Q: What does r2SCAN give for Mg3Ru2 (space group P4132)?
A: The current spin polarisation (positive for majority spin) is 0.00 %, the lowest Drude plasma frequency in any crystal direction is 2.13 eV, the max. eigenvalue of the ω_p tensor is 2.13 eV, the ρλ product is 32.1 10⁻¹⁶ Ω m², the ρλ along the best axis is 32.1 10⁻¹⁶ Ω m² and the ρ × λ (worst-case axis) is 32.1 10⁻¹⁶ Ω m².

Q: What does r2SCAN give for the (11-20) surface of BaFNSr (space group R3m) (BaFNSr termination above BaFNSr)?
A: The specific surface energy is 0.63 J/m².

Task: estimate the r2SCAN result for NiCu2Au (space group P4/mmm).
Answer: Ni-3d N(E_F) per eV per Ni atom 0.67, Cu-3d N(E_F) per eV per Cu atom 0.13 and Au-5d N(E_F) per eV per Au atom 0.051

Task: estimate the r2SCAN+rVV10 result for Rb2GaAs2 (space group P21/c).
Answer: closest Ga–As contact distance 2.36 angstrom and closest Rb–As contact distance 3.38 angstrom

Q: What does r2SCAN+rVV10 give for PdTe2Y3 (space group C2/m)?
A: The mean atomic volume is 27.7 Å³ per atom.

Task: estimate the r2SCAN+rVV10 result for a-Al–Si–O–N (18.6 at.% Al, 18.6 at.% Si, 58.4 at.% O and 4.4 at.% N) (remark: a learned potential made the glass).
Answer: harmonic specific heat at 100 K 0.240 kJ/(kg K), harmonic specific heat at 150 K 0.402 kJ/(kg K), harmonic specific heat at 200 K 0.543 kJ/(kg K), harmonic specific heat at 250 K 0.660 kJ/(kg K), harmonic specific heat at 300 K 0.756 kJ/(kg K) and harmonic specific heat at 400 K 0.897 kJ/(kg K)

Q: What does r2SCAN give for AcBN2 (space group P-1)?
A: The formation enthalpy is -1.50 eV atom⁻¹.

Q: What does r2SCAN+rVV10 give for AgAt4Li3 (space group I-42m)?
A: The calculated bandgap energy is 2.79 eV.

Task: estimate the HSE06 result for CaFeTaO5 (space group C2/c).
Answer: calculated bandgap energy 4.29 eV

Q: What does MACE-MPA-0 (machine-learned potential) give for Sc4SnTe3 (space group Pm-3m)?
A: The mean atomic volume is 25.5 Å³ per atom.

Q: What does r2SCAN+U give for AgMnO2 (space group C2/m)?
A: The per-atom electron population of the occupied Ag(4d) states is 9.7, the Ag 4d-band center vs. VBM (occupied states) is -3.52 eV, the per-atom electron population of the occupied Mn(3d) states is 4.9, the Mn 3d-band center vs. VBM (occupied states) is -3.78 eV, the per-atom electron population of the occupied O(2p) states is 5.1 and the O 2p-band center vs. VBM (occupied states) is -3.93 eV.

Task: estimate the r2SCAN result for ordered Mg0.25Cd0.75O (space group Cmmm).
Answer: bulk modulus 151 GPa

Task: estimate the r2SCAN+SOC result for conduction electrons in O6RhScSr3 (space group R-3c) (remark: The electrons are so heavy that they may hop rather than move in bands, which the calculation assumes).
Answer: (PF/τ)_max (300 K) 14 ×10¹⁰ W/(m K² s), (PF/τ)_max (600 K) 18 ×10¹⁰ W/(m K² s) and (PF/τ)_max (900 K) 17 ×10¹⁰ W/(m K² s)

Q: What does r2SCAN+rVV10 shifted to the HSE06 gap give for Cs2S2Zn (space group Ibam)?
A: The long-wavelength limit of the optical refractive index n_∞ is 2.01, the high-frequency dielectric constant is 4.04, the refractive index at a wavelength of 589 nm is 2.08, the long-wavelength Δn is 0.075, the birefringence at 589 nm is 0.086 and the Abbe number is 19.

Task: estimate the r2SCAN result for As5GeY6 (space group C2/m).
Answer: colour parameter L* 62, a* value 2, b* value 1 and CIELAB chroma C* 2

Task: estimate the r2SCAN result for C11b CuHf2.
Answer: resistivity–mean free path product along the worst axis 27.2 ×10⁻¹⁶ Ω m²

Task: estimate the r2SCAN result for Fe5Si4V (space group P4/mmm).
Answer: per-atom electron population of the occupied V(3d) states 3.9, E_F-referenced center of mass of the occupied V 3d partial DOS -2.46 eV, per-atom electron population of the occupied Fe(3d) states 7.2, E_F-referenced center of mass of the occupied Fe 3d partial DOS -2.37 eV, per-atom electron population of the occupied Si(3p) states 2.8 and E_F-referenced center of mass of the occupied Si 3p partial DOS -5.78 eV

Q: What does MACE-MPA-0 (machine-learned potential) give for FeHfIrZn (space group F-43m)?
A: The mean atomic volume is 15.1 Å³ per atom.

Task: estimate the r2SCAN result for Ag2BaCuF8 (space group I-4).
Answer: B/G 5.14, longitudinal sound velocity 3.72 km/s, shear wave velocity 1.46 km/s, mean sound velocity v_m 1.66 km/s, Debye temperature T_D 205 K and minimum lattice thermal conductivity κ_min 0.64 W/m-K

Q: What does r2SCAN give for NTi3V (space group Pm-3m)?
A: The Ti-3d N(E_F) per eV per Ti atom is 0.66, the V-3d N(E_F) per eV per V atom is 1.04 and the N-2p N(E_F) per eV per N atom is 0.029.

Task: estimate the r2SCAN+U result for CrFrO7V2 (space group P2/c).
Answer: Curie temperature 13 K, molecular-field ordering temperature 26 K, T_CW 26 K and magnon band width 7.3 meV

Q: What does r2SCAN give for SrIr (space group P63/mmc)?
A: The g(E_F) is 0.26 per eV per atom.

Q: What does r2SCAN give for K2CuF4 (space group Cmce)?
A: The magnetization M is 0.14 μ_B/atom.

Q: What does PBEsol give for F4Gd3Te2 (space group I4/mmm)?
A: The bulk modulus is 74 GPa.